{"formula": "zinc-blende cadmium selenide", "sg": "F-43m", "xc": "DFT-PBEsol", "unit cell volume (8 atoms) [Å³]": 226.4}